Simulation summary

La2PdPt4Ga3 [P-4m2]; DFT (r2SCAN); real part of the dielectric function at 633 nm -3.9; imaginary relative permittivity (2nk) at 633 nm 17
tetragonal Mn1 Pd2 Ti1 [I4/mmm, #139]; DFT (r2SCAN); real part of the dielectric function at 633 nm 5.2; imaginary relative permittivity (2nk) at 633 nm 21
orthorhombic Ga1 Mg1 Sc1 Sn1 [Pmmm, #47]; DFT (r2SCAN); real part of the dielectric function at 633 nm -8.9; imaginary relative permittivity (2nk) at 633 nm 25
orthorhombic P1 Sc1 Te1 [Pmm2, #25]; r2SCAN+rVV10; real part of the dielectric function at 633 nm 10; imaginary relative permittivity (2nk) at 633 nm 12